Crystal & Symmetry & Theory & Remark & Result & expt. \\
\hline
cubic Cr$_4$FeLiS$_8$(311) slab & F$\bar{4}$3m & r2SCAN & - & surface energy 0.78 J/m2 & - \\
MgO(110)–Bi(0001) interface & - & r²SCAN+rVV10 & this method failed a lab check: a work of adhesion's change between two substrates & work of separation 0.56 J/m²; work of adhesion (at most twice the metal's surface energy) 0.56 J/m²; contact angle 38 degrees & Bi on MgO: work of adhesion 0.088 J/m² (single crystal, (100) face, 873 K, liquid metal, from contact angle) \\
monoclinic BiLi$_3$Se$_6$Y$_2$ & C2/m & r2SCAN & - & electrons per atom (filled shells, Y 4d) 1.8; electrons per atom (filled shells, Bi 6s) 2.0; band centre from the valence band top (filled shells, Bi 6s) -9.76 eV; electrons per atom (filled shells, Bi 6p) 2.2; electrons per atom (filled shells, Se 4p) 4.9; band centre from the valence band top (filled shells, Se 4p) -1.79 eV & - \\
tetragonal GaInZn & P4/nmm & r2SCAN & - & theoretical band gap 0.00 eV & - \\
hexagonal Ag$_{15}$Pt & P$\bar{6}$m2 & EAM (force field) & - & elastic constant C44 23.60 GPa; Poisson's ratio (Hill average) 0.355; longitudinal speed of sound in a polycrystal 3.595 km/s; transverse speed of sound in a polycrystal 1.704 km/s; elastic Debye temperature 222.2 K & - \\
Ga–Sn–Hf–O glass (22.6 at.% Ga, 10.8 at.% Sn, 3.7 at.% Hf and 62.9 at.% O) & - & r²SCAN with HSE06's shift & a learned potential made the glass & refractive index at 633 nm 1.980 & - \\
cubic Ge$_{12}$LaPt$_4$ & Im$\bar{3}$ & r2SCAN & - & interband ε2 (0.5 eV) 105; interband ε2 (0.75 eV) 75; interband ε2 (1 eV) 51; interband ε2 (1.25 eV) 23; interband ε2 (1.5 eV) 12; interband ε2 (2 eV) 16 & - \\
InRh3Te5 & P2/m & r2SCAN & - & formation energy -0.48 eV/atom & - \\